Computed values

Formula & Space group & Method & Optical dielectric constant ε∞ with the gap opened to match HSE06 & Total (electronic + ionic) dielectric constant with the gap shifted to that of HSE06 \\
\hline
zinc blende BePo & F-43m & PBEsol, with the gap widened to HSE06's & 8.3 & 9.5 \\
Cd₃BeSe₄ & P-43m & PBEsol, with the gap widened to HSE06's & 6.1 & 9.6 \\